{"compound": "cobaltite (CoAsS)", "method": "r2SCAN+rVV10", "total magnetic moment per formula unit [μB]": 0.00}